Calculated properties

PdNiBi2 (P-3m1) / MACE-MPA-0 (machine-learned potential) / unit cell volume: 85.71 Å³ / number of atoms in the cell: 4 / volume per atom: 21.43 Å³
Sn$_4$SbAs$_2$ (P1, triclinic) / DFT-PBEsol / unit cell volume (14 atoms): 412.1 Å³
Zn2In2NbN5 (C2) / DFT-r2SCAN / volume of the unit cell (40 atoms): 548.0 Å³
TlCl$_2$Br (Cm, monoclinic) / PBEsol+D3(BJ) / volume of the unit cell: 444.4 Å³ / number of formula units Z: 4 / volume per atom: 27.77 Å³